First-principles data

Within LAK, Pb$_3$Ge$_5$ [Cm] (remark: doubtful: this method may have relaxed the cell to another structure than the given one) is found to have a conventional cell volume (Z = 2) of 505.2 Å³.